DFT results

With r2SCAN, we obtain for Zn3MoO6 [Pa-3] a unit cell volume of 965.6 Å³ and a number of formula units Z of 8.
With BEEF-vdW, we obtain for Al2B2P3As [P3m1] a unit cell volume of 133.7 Å³ and a number of formula units Z of 1.
Calculations on MgMnGa4Se8 [C2] with r2SCAN+rVV10 yield a unit cell volume of 695.8 Å³ and a number of atoms in the cell of 28.
With r2SCAN+rVV10, we obtain for Y4Sb3Te5 [P-4m2] a unit cell volume (12 atoms) of 337.9 Å³ and a volume per atom of 28.16 Å³.
With PBEsol, we obtain for Ti2VCN2 [Immm] a unit cell volume of 109.9 Å³, a number of atoms in the cell of 12 and a volume per atom of 9.156 Å³.
With r2SCAN, we obtain for MgTaMn4 [F-43m] a unit cell volume of 340.8 Å³, a number of atoms in the cell of 24 and a volume per atom of 14.20 Å³.
Calculations on Ba8RhIn2 [C2/m] with r2SCAN yield a unit cell volume (22 atoms) of 1128 Å³.
With r2SCAN, we obtain for Y2BO3N [P3m1] a unit cell volume (7 atoms) of 98.00 Å³.
With AM05, we obtain for Co3NiSi4 [R3] a unit cell volume (hexagonal axes) of 255.3 Å³ and a number of formula units Z of 3.
With HSE06+D3(BJ), we obtain for WTa2S2Se4 [Cm] a unit cell volume (18 atoms) of 345.9 Å³ and a volume per atom of 19.22 Å³.
With PBE, we obtain for CoRuSi4 [P4/mmm] a unit cell volume (6 atoms) of 83.77 Å³.
With MACE-MPA-0 (machine-learned potential), we obtain for Na2AgAsSeS3 [Cm] a unit cell volume (Z = 2) of 402.3 Å³.